{"formula": "zinc-doped CuI containing 20 mol% CuBr, with a dopant concentration of 10^15 cm⁻³, grown at 200 °C and anion share 0.92", "xc": "VASP (PBEsol with hybrid band edges)", "log10 of the holes per cm³": 18.60, "log10 of the compensating charge per cm³": 16.69}
{"formula": "LiSrLaH6", "sg": "I4mm, #107", "xc": "r²SCANh", "theoretical band gap [eV]": 2.69}